the cesium indium iodide CsInI3 (R-3) (+1.5% (0001) biaxial strain, out-of-plane dimension fixed) was studied in DFT (PBEsol), where its mean nearest-neighbour distance equals 3.239 Å, its minimum first-shell distance around Cs equals 4.116 Å and its maximum first-shell bond length around cesium equals 4.535 Å.